First-principles data

When V₂Pd (space group P4/nmm) is calculated with r²SCAN, the net magnetic moment is 0.00 μB per formula unit.
We ran HSE06+D3 on Gd₂CuO₄ (space group I4/mmm) (remark: in its own antiferromagnetic order) and found that its magnetic moment is 0.00 μB/formula unit.
We ran r²SCAN on FePd₆Au (space group C2/m) and found that its total spin moment is 4.94 μB/formula unit.
When CrB₂ (space group I4₁/amd) is calculated with r²SCAN, the net magnetic moment is 1.97 μB per formula unit.
When MnV5Cl12 (space group P-3m1) is calculated with r2SCAN+U+rVV10, the magnetic moment per formula unit is 0.00 μB.
When monoclinic As₂Se₃ (space group P2₁/c) is calculated with r2SCAN+D4, the net moment is 0.00 μB/formula unit.
When Bi₂I₄O₁₃ (space group P2₁2₁2₁) is calculated with r2SCAN+rVV10, the magnetic moment is 0.00 μB per formula unit.
We ran r2SCAN+D4 on (Cl2O)2(Br2) (space group C2/m) and found that its magnetic moment per formula unit is 0.00 μB.
When Mo₂PdNiSi₂ (space group F-43m) is calculated with r²SCAN (remark: another spin order may be lower), the net magnetic moment is 2.49 μB/formula unit.
When Be₂SiO₄ (space group I-4) is calculated with PBE, the total spin moment per formula unit is 0.00 μB.
We ran r2SCAN+U+rVV10 on ScCrF5 (space group P-1) (remark: the magnetic order is undecided) and found that its net magnetic moment is 0.00 μB per formula unit.
We ran r2SCAN+SOC on TiZrCrRu (space group P4mm) (remark: another spin order may be lower) and found that its total spin moment per formula unit is 1.68 μB.
When VO₂ (space group Pnma) is calculated with HSEsol, the net moment is 1.00 μB/formula unit.
We ran r²SCAN on LaYNiO4 (space group Cmc21) and found that its net moment is 0.00 μB/formula unit.
When ZrCl₃ (space group R-3c) is calculated with r2SCAN+D4, the total spin moment is 1.0 μB/formula unit.
When Zr₃Fe₅Co₃Al (space group R3m) is calculated with r²SCAN, the net magnetic moment per f.u. is 13.1 Bohr magnetons.